First-principles data

[Meep, on r2SCAN+rVV10 with the gap of HSE06] WHgS2 (space group P-3m1, No. 164): contrast of the mask's dense lines = 96.5 %, mask's difference in best focus between two pitches = 5.3 nm
[Meep, on r2SCAN] InNb2Ta (space group Cmmm, No. 65): contrast of the mask's dense lines = 90.9 %, mask's difference in best focus between two pitches = 12.1 nm